Q: What does HSE06 hybrid DFT give for Rb2PtRh2S4 (Fmmm)?
A: The calculated energy band gap is 0.84 eV.

Task: estimate the r2SCAN meta-GGA result for La2OSe2 (P21/c).
Answer: 1D u_rms(La) at 298 K 0.085 Å, 1D u_rms(O) at 298 K 0.094 Å and 1D u_rms(Se) at 298 K 0.097 Å

Task: estimate the r2SCAN meta-GGA result for the Mössbauer signal from 99Ru nuclei in intermetallic Sc2TaRu3 (P4/mmm, No. 123).
Answer: mean isomer shift δ with respect to metallic ruthenium -0.07 mm/s

Q: What does r²SCAN+rVV10 give for AgMgGaTe3 (Cm)?
A: The percent change in lattice parameter a per 1% change in volume is 0.31, the percentage b-axis strain at 1% volumetric strain is 0.39 and the percent change in lattice parameter c per 1% change in volume is 0.28.

Q: What does r²SCAN+rVV10 give for C12H16Cl2N4Ni (P21/c, No. 14)?
A: The m*_DOS (electrons) is 5.8 m₀, the effective DOS N_c (T = 300 K) is 3.5e+20 cm^-3, the gap to the next-higher conduction band in the same spin channel is 0.00 eV, the energy offset to the CBM of the other spin channel is 0.37 eV, the m_h is 15 m₀ and the m_h* (DOS) is 6.0 m₀.

Task: estimate the HSE06 hybrid DFT result for the vacancy-C pair (V_Si–C_Si) in zinc blende Si0.5Ge0.5 (F-43m, No. 216) (compositionally ordered alloy) (remark: C_Si–v_Si(-2) can rearrange into a lower defect; C_Si–v_Si can rearrange into a lower defect; shallow levels aren't counted).
Answer: lowest stable charge state q_min -2 e

Q: What does r²SCAN with HSE06 band edges give for antisite Cu on the Y sublattice in CuGeS7Y3 (P63, No. 173)?
A: The number of singly occupied orbitals in the 0 charge state is 0.00, the number of singly occupied orbitals in the -1 charge state is 1, the number of singly occupied orbitals in the -2 charge state is 0.00 and the number of singly occupied orbitals in the -4 charge state is 0.00.

Task: estimate the DFT (PBEsol) result for zinc blende AlSb (remark: of the electrons alone, at long wavelengths).
Answer: optical index n 3.44 and birefringence 0.000
As measured, it has a refractive index of 3.2 (cubic, at 5000 nm).

Q: What does DFT-LDA give for HgIn2Se2Te2 (C2, No. 5)?
A: The wavenumber of the lowest-lying optical phonon at the Brillouin zone centre (negative if imaginary) is 40.42 cm⁻¹.

Task: estimate the r²SCAN+rVV10 result for ordered BiTe0.5S2.5 (Cmcm, No. 63).
Answer: vacuum-level shift from one side of a freestanding layer to the other 0.00 eV

Task: estimate the r2SCAN meta-GGA result for BaSrZnGe (barium strontium zinc germanide) (F-43m, No. 216).
Answer: −ε′/ε″ (633 nm) 0.10, percentage of solar radiation absorbed by an opaque slab 40 %, T_vis of a 10 nm film 23 % and interband ε_2 averaged over 800–2500 nm 46

Task: estimate the r²SCAN+rVV10 shifted to the HSE06 gap result for NaLiYCl5 (sodium lithium yttrium chloride) (C2/c, No. 15).
Answer: optical absorption edge at 1 μm⁻¹ (direct transitions only) 6.40 eV, calculated E_onset − E_g 0.07 eV, optical absorption edge at 10 μm⁻¹ (direct transitions only) 6.62 eV, direct optical absorption coefficient α at λ = 589 nm 0.00 per μm and photovoltaic efficiency limit of a 0.5 μm film from direct optical transitions 0.0 %